A C substitutional on O neighboring an Al substitutional on Ga in β-Ga2O3 in C2/m was studied in DFT-r2SCAN (remark: Al_Ga–C_O(+4) has rearranged away from the named sites), where its binding energy E_b (> 0 is attractive) for (Al_{Ga}-C_{O})^4+ formed from Al_{Ga}^0 + C_{O}^4+ equals -0.20 eV.
Within PBE0, interstitial F neighboring a Mg substitutional on Zr in baddeleyite (O2Zr) (remark: Mg_Zr–F_i(-1) can rearrange into a lower defect; Mg_Zr–F_i can rearrange into a lower defect; F_i can rearrange into a lower defect) is found to have a binding energy E_b (> 0 is attractive) for (Mg_{Zr}-F_{i})^1- formed from Mg_{Zr}^0 + F_{i}^1- of 1.51 eV.
Within DFT-r2SCAN, a Mg substitutional on Si neighboring a Mg substitutional on Si in α-quartz O2Si in P3221 (remark: Mg_Si–Mg_Si(-3) may not be converged; Mg_Si–Mg_Si can rearrange into a lower defect) is found to have a binding energy E_b (> 0 is attractive) for (Mg_{Si}-Mg_{Si})^3- formed from Mg_{Si}^2- + Mg_{Si}^1- of -0.94 eV.
Within DFT-r2SCAN, a Se substitutional on P neighboring a C substitutional on P in InP is found to have a binding energy E_b (> 0 is attractive) for (C_{P}-Se_{P})^0 formed from C_{P}^1- + Se_{P}^1+ of 0.32 eV.
Interstitial H neighboring a Ba substitutional on Hf in baddeleyite-type HfO2 was studied in DFT-r2SCAN (remark: the host may rearrange around Ba_Hf–H_i(+1); the host may rearrange around Ba_Hf(0)), where its binding energy E_b (> 0 is attractive) for (Ba_{Hf}-H_{i})^1+ formed from Ba_{Hf}^0 + H_{i}^1+ equals 0.45 eV.
Within DFT-HSE06, B on Al's site next to C on N's site in wurtzite AlN in P63mc is found to have a binding energy E_b (> 0 is attractive) for E_F at midgap of 0.47 eV, a binding energy E_b (> 0 is attractive) for E_F at the CBM of 0.47 eV and a binding energy E_b (> 0 is attractive) for neutral defects of 0.78 eV.
Within DFT-HSE06, a vacancy on the In sublattice neighboring a W substitutional on In in GaInO4Zn in P2/m (chemically ordered alloy) is found to have a binding energy E_b (> 0 is attractive) for (W_{In}-V_{In})^1- formed from W_{In}^2+ + V_{In}^3- of 2.85 eV.
Within DFT-HSE06, interstitial H neighboring a vacancy on the Zr sublattice in HfO4Zr in Pc (chemically ordered alloy) (remark: v_Zr can rearrange into a lower defect) is found to have a binding energy E_b (> 0 is attractive) for (V_{Zr}-H_{i})^1- formed from V_{Zr}^2- + H_{i}^1+ of 1.79 eV and a binding energy E_b (> 0 is attractive) for (V_{Zr}-H_{i})^3- formed from V_{Zr}^4- + H_{i}^1+ of 2.30 eV.